First-principles data

crystal; space group; case; method; remark; result; experimental value
cubic plutonium sesquioxide; -; -; hybrid DFT (HSE06); -; theoretical band gap 1.3 eV; -
Ba3EuIr2O9; C2/c, #15; -; DFT (r2SCAN); -; "volume magnetization μ0M 0.26 T; DOS spin polarization at EF 91 %"; -
silver indium sulfide (AgInS2); R-3m, #166; -; r2SCAN shifted to the HSE06 gap; -; "refractive index n (λ → ∞) 2.95; ε_inf 8.70; refractive index n (λ = 589 nm) 3.12; Δn (long-wavelength limit) 0.034; birefringence at a wavelength of 589 nm 0.027; direct absorption edge (α = 1 μm⁻¹) 0.96 eV"; AgInS2 (chalcopyrite, I-42d): refractive index 2.5
Cs2NiPdC4N4Br2; I4/mmm, #139; -; DFT-LDA; doubtful: it includes the strain energy of another functional's geometry; formation energy per atom -0.3 eV/atom; -
Zn2GeSiN4; P21, #4; antisite Ge on the Si sublattice, chemical potentials set by the host's decomposition products; r2SCAN with HSE06 band edges; -; formation energy ΔEf with the Fermi level at the center of the bandgap 0.16 eV; -
CoPt4; I4/mmm, #139; ISPIN = 1; DFT-LDA; -; DOS near EF (about ±0.4 eV) 1.724 states/eV per atom; -
Co4Si5; P21/m, #11; -; DFT (r2SCAN); -; "plasma energy ħω_p 3.03 eV; rms electron group velocity at EF 4.70 ×10⁵ m/s; ρλ 25.9 ×10⁻¹⁶ Ω m²; minimum plasma frequency 1.57 eV; largest principal value of ωp 4.36 eV; best-axis ρλ 12.8 ×10⁻¹⁶ Ω m²"; -
AgBiZrS4 (110); Imma, #74; half a plane of Ag termination above S, from the bulk band edges; DFT (r2SCAN); -; CBM depth below vacuum 4.5 eV; -